{"compound": "Ac1 F1 S1", "space_group": "P4/nmm, #129", "system": "Ac-site Fe", "method": "r2SCAN with HSE06 band edges", "unpaired electron count at charge +1": 4, "unpaired electron count at charge 0": 5, "unpaired electron count at charge -1": 4}
{"compound": "Be1 Cd1 Se2", "space_group": "Pna21, #33", "system": "Cd-site Ni", "method": "r2SCAN with HSE06 band edges", "remark": "further charges may be stable", "unpaired electron count at charge +1": 3, "unpaired electron count at charge 0": 2, "unpaired electron count at charge -1": 1}
{"compound": "2H-MoS2", "system": "Mo-site Hf", "method": "r2SCAN+rVV10 with HSE06 band edges", "unpaired electron count at charge 0": 0.00, "unpaired electron count at charge -1": 1, "unpaired electron count at charge -2": 0.00}
{"compound": "weberite-type La3TaO7", "system": "La vacancy, site 4a at 0 0 0", "method": "r2SCAN with HSE06 band edges", "remark": "By its imaginary polar vibration the perfect crystal would distort at 0 K, and these numbers are for the undistorted form", "unpaired electron count at charge +3": 0.00, "unpaired electron count at charge +2": 1, "unpaired electron count at charge +1": 0.00, "unpaired electron count at charge 0": 1, "unpaired electron count at charge -1": 0.00, "unpaired electron count at charge -3": 0.00}
{"compound": "InGaN2", "space_group": "Pmc21", "system": "C on N's site, site 2a at 0 0.18 0.6", "method": "r2SCAN with HSE06 band edges", "remark": "further charges may be stable", "unpaired electron count at charge 0": 1, "unpaired electron count at charge -1": 0.00}
{"compound": "ordered Al2CSe0.5S0.5", "space_group": "I-4, #82", "system": "C on the S site", "method": "r2SCAN with HSE06 band edges", "unpaired electron count at charge 0": 0.00, "unpaired electron count at charge -1": 1, "unpaired electron count at charge -2": 0.00}
{"compound": "ZnBeTe2", "space_group": "Pmn21", "system": "Mn on Zn's site", "method": "r2SCAN+rVV10 with HSE06 band edges", "unpaired electron count at charge 0": 5, "unpaired electron count at charge -1": 4}
{"compound": "Bi1 Ca2 O6 V1", "space_group": "Cmc21, #36", "system": "vanadium-site Mo", "method": "r2SCAN with HSE06 band edges", "unpaired electron count at charge +1": 0.00, "unpaired electron count at charge 0": 1}
{"compound": "In1 Mg2 N4 Sb1", "space_group": "Pmn21, #31", "system": "In vacancy", "method": "r2SCAN with HSE06 band edges", "unpaired electron count at charge +3": 0.00, "unpaired electron count at charge +2": 1, "unpaired electron count at charge +1": 0.00, "unpaired electron count at charge 0": 1, "unpaired electron count at charge -1": 0.00}
{"compound": "perovskite LaTmO3", "system": "La-site Zr", "method": "r2SCAN with HSE06 band edges", "unpaired electron count at charge +1": 0.00, "unpaired electron count at charge 0": 1, "unpaired electron count at charge -2": 1, "unpaired electron count at charge -3": 0.00}
{"compound": "Be3 Te4 Zn1", "space_group": "P-43m, #215", "system": "Te vacancy", "method": "r2SCAN with HSE06 band edges", "remark": "further charges may be stable", "unpaired electron count at charge +2": 0.00, "unpaired electron count at charge 0": 0.00, "unpaired electron count at charge -1": 1, "unpaired electron count at charge -2": 0.00}
{"compound": "ordered Sc0.125Ga0.875N", "space_group": "Cm, #8", "system": "Sc-site vanadium", "method": "r2SCAN with HSE06 band edges", "remark": "further charges may be stable", "unpaired electron count at charge +2": 0.00, "unpaired electron count at charge +1": 1, "unpaired electron count at charge 0": 2}
{"compound": "ordered BeTe0.5Se0.5", "space_group": "I-42d, #122", "system": "Se vacancy", "method": "r2SCAN with HSE06 band edges", "unpaired electron count at charge +2": 0.00, "unpaired electron count at charge +1": 1, "unpaired electron count at charge 0": 0.00, "unpaired electron count at charge -2": 0.00}
{"compound": "As2 Rh1", "space_group": "P21/c, #14", "system": "As vacancy, site 4e at 0.34 0.63 0.13", "method": "r2SCAN with HSE06 band edges", "unpaired electron count at charge 0": 1}
{"compound": "Mg4 O9 Sb2", "space_group": "P-3c1, #165", "system": "native Mg interstitial", "method": "r2SCAN with HSE06 band edges", "remark": "further charges may be stable", "unpaired electron count at charge +2": 0.00, "unpaired electron count at charge +1": 1}
{"compound": "Ca4 Ge1 N4", "space_group": "P21/c, #14", "system": "Ge on the N site, site 4e at 0.4 0.52 0.61", "method": "r2SCAN with HSE06 band edges", "remark": "further charges may be stable", "unpaired electron count at charge +2": 1, "unpaired electron count at charge +1": 0.00, "unpaired electron count at charge 0": 1, "unpaired electron count at charge -1": 0.00}
{"compound": "Al2 La4 O9", "space_group": "P21/c, #14", "system": "O-site N, site 4e at 0.06 0.74 0.88", "method": "r2SCAN with HSE06 band edges", "unpaired electron count at charge +3": 2, "unpaired electron count at charge +2": 1, "unpaired electron count at charge +1": 0.00, "unpaired electron count at charge 0": 1, "unpaired electron count at charge -1": 0.00}
{"compound": "Ag2BeSiS4", "space_group": "I-4", "system": "Mn on Be's site", "method": "r2SCAN with HSE06 band edges", "remark": "further charges may be stable", "unpaired electron count at charge 0": 5}
{"compound": "Cs1 Cu1 S4", "space_group": "P212121, #19", "system": "S-site Br, site 4a at 0.18 0.9 0.1", "method": "r2SCAN+rVV10 with HSE06 band edges", "unpaired electron count at charge +1": 0.00, "unpaired electron count at charge 0": 1, "unpaired electron count at charge -1": 0.00}
{"compound": "double perovskite Sr2MgMoO6", "space_group": "I4/m, #87", "system": "H in an interstitial position", "method": "r2SCAN with HSE06 band edges", "remark": "further charges may be stable", "unpaired electron count at charge +1": 0.00, "unpaired electron count at charge 0": 1}
{"compound": "O24 P6 Ti3 W1", "space_group": "R3, #146", "system": "Ti on the W site", "method": "r2SCAN with HSE06 band edges", "unpaired electron count at charge -1": 1, "unpaired electron count at charge -2": 0.00}
{"compound": "P6 Rb4 Se18 Th2", "space_group": "P-1, #2", "system": "Se-site Sb, site 2i at 0.11 0.27 0.83", "method": "r2SCAN+rVV10 with HSE06 band edges", "unpaired electron count at charge +1": 0.00, "unpaired electron count at charge 0": 1, "unpaired electron count at charge -1": 0.00}
{"compound": "La2 Mo1 O6", "space_group": "I41/acd, #142", "system": "native La interstitial", "method": "r2SCAN with HSE06 band edges", "unpaired electron count at charge +3": 0.00, "unpaired electron count at charge +2": 1, "unpaired electron count at charge +1": 2}
{"compound": "Nb2 O15 P4", "space_group": "P21, #4", "system": "O-site N, site 2a at 0.48 0.77 0.72", "method": "r2SCAN with HSE06 band edges", "unpaired electron count at charge +2": 1, "unpaired electron count at charge +1": 0.00, "unpaired electron count at charge -1": 0.00}
{"compound": "Ag2 O3 Si1", "space_group": "P212121, #19", "system": "native O interstitial", "method": "r2SCAN with HSE06 band edges", "unpaired electron count at charge 0": 0.00, "unpaired electron count at charge -1": 1, "unpaired electron count at charge -2": 0.00}
{"compound": "Ba2 La1 O6 Ta1", "space_group": "C2/m, #12", "system": "Ta-site W", "method": "r2SCAN with HSE06 band edges", "remark": "further charges may be stable", "unpaired electron count at charge +1": 0.00, "unpaired electron count at charge 0": 1, "unpaired electron count at charge -1": 2, "unpaired electron count at charge -2": 3}
{"compound": "Ba2Cu2Cd2S5", "space_group": "C2/m", "system": "interstitial H", "method": "r2SCAN with HSE06 band edges", "unpaired electron count at charge +1": 0.00, "unpaired electron count at charge 0": 1, "unpaired electron count at charge -1": 0.00}
{"compound": "ordered MgSn0.5Ge0.5N2", "space_group": "Pmn21, #31", "system": "Mg-site Li", "method": "r2SCAN with HSE06 band edges", "remark": "further charges may be stable", "unpaired electron count at charge 0": 1, "unpaired electron count at charge -1": 0.00}
{"compound": "Li2 O7 W2", "space_group": "P-1, #2", "system": "O-site Cl, site 2i at 0.08 0.71 0.87", "method": "r2SCAN with HSE06 band edges", "remark": "further charges may be stable", "unpaired electron count at charge +1": 0.00, "unpaired electron count at charge 0": 1}
{"compound": "Ca2 O4 Zr1", "space_group": "Pbam, #55", "system": "Zr-site Co", "method": "r2SCAN with HSE06 band edges", "remark": "further charges may be stable", "unpaired electron count at charge +1": 2, "unpaired electron count at charge -1": 4, "unpaired electron count at charge -2": 3, "unpaired electron count at charge -3": 2}
{"compound": "Bi3In5S12", "space_group": "C2/m", "system": "Sn on In's site, site 4i at 0.4 0 0.01", "method": "r2SCAN with HSE06 band edges", "unpaired electron count at charge +1": 0.00, "unpaired electron count at charge 0": 1, "unpaired electron count at charge -1": 0.00}